DFT results

N2ScY (space group P4/nmm, no. 129) by DFT (PBEsol) -> bulk modulus 183 GPa
CuGe3Li2Y3 (space group R3m, no. 160) by DFT (r2SCAN) -> bulk modulus 75 GPa
B8ScY (space group P4/mbm, no. 127) by DFT (r2SCAN) -> bulk modulus 183 GPa
AlCoRhTi (space group P4mm, no. 99) by DFT (PBEsol) -> bulk modulus 202 GPa